Task: estimate the r2SCAN meta-GGA result for LaCu5 (F-43m).
Answer: electrons per atom (filled shells, La 5d) 2.9, band centre from the Fermi level (filled shells, La 5d) -2.72 eV, electrons per atom (filled shells, La 4f) 0.2, band centre from the Fermi level (filled shells, La 4f) -2.33 eV, electrons per atom (filled shells, Cu 3d) 9.7 and band centre from the Fermi level (filled shells, Cu 3d) -3.02 eV

Q: What does r2SCAN meta-GGA give for Ca6GaN5 (P63/mcm)?
A: The electron mass (in the ab plane) is 0.44 m_e and the electron mass (along c) is 0.34 m_e.

Task: estimate the r2SCAN meta-GGA result for BaSrPd2P2 (#164).
Answer: width of hyperbolic range 0.76 eV and mean interband ε2 from 800 to 2500 nm 10

Q: What does PET-MAD-S 1.6 (machine-learned potential) give for Zr5W (#12) (on the lattice of Ta5W)?
A: The lowest optical phonon at the zone centre (negative if imaginary) is 67.73 cm⁻¹.

Q: What does r2SCAN meta-GGA give for SrZrO3 (#62)?
A: The compliances at 0 K (S11) is 4.69 1/TPa, the compliances at 0 K (S22) is 4.25 1/TPa, the compliances at 0 K (S33) is 4.87 1/TPa, the compliances at 0 K (S12) is -0.91 1/TPa, the compliances at 0 K (S13) is -1.61 1/TPa and the compliances at 0 K (S23) is -1.19 1/TPa.

Task: estimate the r2SCAN meta-GGA result for langasite-type Ba3Ga3NbSi2O14 (at 600 K).
Answer: lattice thermal conductivity within one 100 nm grain (a) 1.3 W/(m K), lattice thermal conductivity within one 100 nm grain (b) 1.3 W/(m K) and lattice thermal conductivity within one 100 nm grain (c) 1.7 W/(m K)

Q: What does r2SCAN meta-GGA give for Co_Fe (next to 6 Fe, 4 Ti and 4 Zr) in ZrTi2Fe3 (#123) (1 in 12)?
A: The lattice constant a is 3.012 Å, the lattice constant c is 9.142 Å, the mean distance from the doped site to its 14 nearest neighbours is 2.822 Å and the change in volume per atom is 1.037 %.

Task: estimate the r2SCAN+rVV10 result for amorphous Sb15Se51S34 (remark: a learned potential made the glass).
Answer: density 3.97 g/cm³

Q: What does r2SCAN meta-GGA give for Co4PdPt4 (#139)?
A: The electrons per atom (filled shells, Co 3d) is 7.6, the band centre from the Fermi level (filled shells, Co 3d) is -2.91 eV, the electrons per atom (filled shells, Pd 4d) is 9.2, the band centre from the Fermi level (filled shells, Pd 4d) is -3.27 eV, the electrons per atom (filled shells, Pt 5d) is 9.0 and the band centre from the Fermi level (filled shells, Pt 5d) is -3.63 eV.

Task: estimate the r2SCAN with HSE06 band edges result for V_Ca in NaCa2IO6 (#14) (in equilibrium with the phases into which the crystal would decompose).
Answer: formation energy with Fermi level in mid gap 3.03 eV

Task: estimate the r2SCAN meta-GGA result for NiSnSb (Pmn21).
Answer: field gradient Vzz (Ni) -2.41 ×10²¹ V/m², field gradient's asymmetry (Ni) 0.62, quadrupole coupling size (Ni) 9.45 MHz, highest NQR line (Ni) 5.02 MHz, field gradient Vzz (Sn) -13.0 ×10²¹ V/m² and field gradient's asymmetry (Sn) 0.11

Q: What does WC give for SrCoPdO6 (P-31m) (remark: doubtful: a missing or small moment may come from starting with too little spin, or none)?
A: The density of states within about 0.4 eV of the Fermi level is 0.683 states/eV per atom and the spin polarisation near the Fermi level is -20.08 %.